We ran r²SCAN on Ba2IrZnO6 (Fm-3m) (at 3 GPa) (remark: not the ground state) and found that its minimum optical phonon frequency ω_min at the Γ point (imaginary modes negative) is 125.3 1/cm.

We ran r²SCAN+rVV10 on vanadium diselenide (P63/mmc, #194) and found that its absorption cross section per particle volume (C_abs/V) for a small sphere immersed in water, 400 to 700 nm is 12 μm²/μm³ and its absorption cross section per particle volume (C_abs/V) for a small sphere immersed in water, 700 to 1350 nm is 3.5 μm²/μm³.

We ran r²SCAN0 on pyrite-type zinc disulfide (at the r²SCAN equilibrium geometry) and found that its computed Eg is 3.46 eV. Experiment gives ZnS2 (Pa-3) a band gap of 2.7 eV.

When Ca2PdAuAl4 intermetallic (Amm2, #38) is calculated with r²SCAN, the density of states at the Fermi energy including spin-orbit interaction is 0.37 per eV per atom.

We ran LDA on lithium indium telluride (P-3m1, #164) (ε_[11-20] = -1.5%, uniaxial) and found that its minimum optical phonon frequency ω_min at the Γ point (imaginary modes negative) is 89.38 1/cm.

When a (010)-oriented surface of PS4SnTl (Pna21, #33) (terminated by Tl (out of TlPS), with S, S, PS (out of TlPS), Sn, S, S, Sn, TlPS, S, S, S, S, TlPS and Sn beneath, from the bulk band edges) is calculated with HSE06, the E_vac − E_CBM is 2.94 eV.

We ran r²SCAN on LaAg2Al2 (I4/mmm) (+3% uniaxial strain along [110], other dimensions held) and found that its minimum optical phonon frequency ω_min at the Γ point (imaginary modes negative) is 52.17 1/cm.

When a (10-10)-oriented surface of KBaBi intermetallic (P63/mmc, #194) is calculated with r²SCAN+rVV10, the surface energy σ is 0.45 J/m2.